cubic NaSrTiNbO6 [No. 216] was studied in HSE06+BSE, where its binding energy of the lowest direct exciton equals 0.446 eV and its refractive index at 589 nm with excitons equals 2.533.

monoclinic MgCd2Sc6In3 [No. 12] was studied in HSE06, where its energy of formation equals -0.40 eV/atom.

Within r2SCAN, huntite-type TbAl3(BO3)4 (at 300 K) is found to have a cubic forces at classical thermal displacements percent of harmonic of 12, a four phonon percent of heat carrying phonons scattering of 8 and a tunnelling percent of conductivity of 6.

Si_{N} in alpha-Ge3N4 (site 6c at 0.0 0.68 0.04) was studied in r2SCAN with HSE06 band edges, where its zero phonon line (hole capture at charge -1) equals 2.24 eV, its relaxation energy (hole capture at charge -1) equals 0.66 eV, its mean phonon energy (hole capture at charge -1) equals 51 meV, its lower bound on the Huang Rhys factor (hole capture at charge -1) equals 13.0 and its emission peak if radiative (hole capture at charge -1) equals 1.58 eV.